Calculated properties

| Formula | Space group | Method | Remark | Relative energy vs. the I4mm polymorph [meV/atom] |
|---|---|---|---|---|
| AuSnBi | R-3m | DFT (LDA) | doubtful: it includes the strain energy of another functional's geometry | 41.24 |